Computed values

1. NiGeSe3 (C2/m, monoclinic), at T = 300 K: r2SCAN+rVV10 median vg (heat carriers, highest-κ direction) 2.5 km/s, median lifetime of heat-carrying phonons along the direction of highest thermal conductivity 13 ps
2. UCs2O2Cl4 (C2/m, monoclinic), at T = 300 K: r2SCAN+rVV10 median speed of heat-carrying phonons 1.3 km/s
3. MgCuO2 (I41/amd, tetragonal), at T = 600 K: r²SCAN median vg (heat carriers, highest-κ direction) 3.0 km/s, median lifetime of heat-carrying phonons along the direction of highest thermal conductivity 6.1 ps
4. MnSiO3 (P21/c, monoclinic), at T = 300 K: r2SCAN+U median phonon group velocity (heat-carrying modes, minimum-κ direction) 2.2 km/s, median phonon scattering time for heat-carrying modes in the direction of poorest heat conduction 8.5 ps
5. ZnYAsO (P4/nmm, tetragonal), at T = 600 K: r²SCAN median vg (heat carriers, highest-κ direction) 2.1 km/s, median lifetime of heat-carrying phonons along the direction of highest thermal conductivity 2.1 ps
6. Al4Zr3C6 (R-3m, rhombohedral), at T = 300 K: r²SCAN median vg (heat carriers, highest-κ direction) 2.9 km/s, median lifetime of heat-carrying phonons along the direction of highest thermal conductivity 9.2 ps
7. Cu2SrO3 (Cmmm, orthorhombic), at T = 600 K: r²SCAN median vg (heat carriers, highest-κ direction) 2.9 km/s, median lifetime of heat-carrying phonons along the direction of highest thermal conductivity 1.9 ps
8. SrSb2O4 (C2/m, monoclinic), at T = 300 K: r2SCAN+rVV10 median vg (heat carriers, highest-κ direction) 2.4 km/s, median lifetime of heat-carrying phonons along the direction of highest thermal conductivity 7.0 ps
9. CdI2-type VCl2 (P-3m1), at 600 K: r2SCAN+U+rVV10 median vg (heat carriers, highest-κ direction) 2.3 km/s, median lifetime of heat-carrying phonons along the direction of highest thermal conductivity 4.4 ps
10. Y2Ti2O5Se2 (I4/mmm), at 600 K: r²SCAN median phonon group velocity (heat-carrying modes, minimum-κ direction) 2.6 km/s, median phonon scattering time for heat-carrying modes in the direction of poorest heat conduction 12 ps
11. CaHI (P4/nmm, tetragonal), at T = 600 K: r2SCAN+rVV10 median phonon group velocity (heat-carrying modes, minimum-κ direction) 1.0 km/s, median phonon scattering time for heat-carrying modes in the direction of poorest heat conduction 12 ps
12. InTmBa2Se5 (Cmc21, orthorhombic), at T = 600 K: r2SCAN+rVV10 median vg (heat carriers, highest-κ direction) 1.3 km/s, median lifetime of heat-carrying phonons along the direction of highest thermal conductivity 5.2 ps